Calculated properties

AgBiF4 (P4/mmm), S_F, in the growth environment that most promotes this defect by r2SCAN with HSE06 band edges => ΔEf(q = 0) with the Fermi energy at the VBM 3.28 eV, ΔEf(q = -1) with the Fermi energy at the VBM 5.13 eV
Sr2GaOsO6 (Fm-3m) by hybrid DFT (HSE06) => calculated VBM–CBM gap 2.00 eV